DFT results

Task: estimate the PET-OMAD-S (machine-learned potential) result for orthorhombic Y$_4$Pt$_3$Ga in Pmm2, No. 25.
Answer: unit cell volume (Z = 1) 174.1 Å³

Q: What does optB88-vdW give for Cs$_2$AgBiCl$_6$ double perovskite in Fm-3m, No. 225?
A: The volume of the conventional unit cell is 1258 Å³, the number of atoms in the cell is 40 and the volume per atom is 31.46 Å³.

Task: estimate the r²SCAN result for Sn2TiO4 in P42/mbc.
Answer: unit cell volume (Z = 4) 432.7 Å³

Task: estimate the GGA-PBEsol result for MgSn2Br6 in P-31m.
Answer: conventional cell volume (Z = 1) 276.0 Å³ and volume per atom 30.66 Å³

Q: What does GGA-PBEsol give for orthorhombic In$_4$Ga$_2$P$_3$Sb$_3$ in Pmm2, No. 25?
A: The cell volume is 333.2 Å³ and the number of atoms in the cell is 12.

Q: What does r²SCAN give for orthorhombic AlO(OH) in Pca2$_1$, No. 29?
A: The cell volume (Z = 4) is 112.6 Å³ and the volume per atom is 7.040 Å³.

Task: estimate the r²SCAN result for Na2ReO4 in I4/mmm.
Answer: conventional cell volume (Z = 2) 175.3 Å³

Q: What does r²SCAN-L give for Ta4Nb3 in P6/mmm?
A: The cell volume (7 atoms) is 130.1 Å³.

Q: What does MACE-MPA-0 (machine-learned potential) give for trigonal Ca$_2$IrZn$_6$ in P-3m1, No. 164?
A: The unit cell volume is 165.8 Å³ and the number of formula units Z is 1.

Q: What does r²SCAN give for tetragonal CaZnAl$_3$ in I-4m2, No. 119?
A: The conventional cell volume (Z = 2) is 201.7 Å³ and the volume per atom is 20.17 Å³.

Task: estimate the PET-OMAD-S+D3(BJ) (machine-learned potential) result for monoclinic LiGaS$_2$ in P2$_1$, No. 4.
Answer: unit-cell volume (Z = 4) 305.5 Å³

Q: What does GGA-PBEsol give for orthorhombic PbZrS$_3$ in Pnma, No. 62?
A: The unit-cell volume is 454.0 Å³, the number of atoms in the cell is 20 and the volume per atom is 22.70 Å³.

Q: What does r²SCAN give for tetragonal CuCdIn$_4$ in P4/mcc, No. 124?
A: The unit cell volume (Z = 2) is 266.4 Å³ and the volume per atom is 22.20 Å³.

Q: What does optB86b-vdW give for tetragonal AgRh in P4/mmm, No. 123?
A: The volume of the conventional unit cell (Z = 1) is 30.85 Å³ and the volume per atom is 15.43 Å³.

Task: estimate the r²SCAN result for Rb3ZnP2H in Cm.
Answer: unit cell volume 464.1 Å³ and number of atoms in the cell 14

Task: estimate the GGA-PBEsol result for triclinic Nb$_3$S$_5$ in P1, No. 1.
Answer: conventional cell volume 281.4 Å³ and number of atoms in the cell 16